Calculated properties

r2SCAN meta-GGA run on tetragonal Ga₄AuPt₃La₂ (P-4m2) finished: volume-specific absorption cross-section σ_abs/V of a small sphere in H₂O (400–700 nm) = 25 μm²/μm³, volume-specific absorption cross-section σ_abs/V of a small sphere in H₂O (700–1350 nm) = 5.2 μm²/μm³
DFT-LDA run on CsInSe (P4/nmm) finished: heat of formation = -0.61 eV per atom
r²SCAN+D3(BJ)-ATM run on Ba2LaBiO6 (C2/m) finished: heat of formation = -2.64 eV per atom
r2SCAN meta-GGA run on rhombohedral Ta₃NpTl₂O₁₂ (R-3m) finished: abs(C_Q) for Ta = 1924 MHz, highest ν_NQR(Ta) = 412 MHz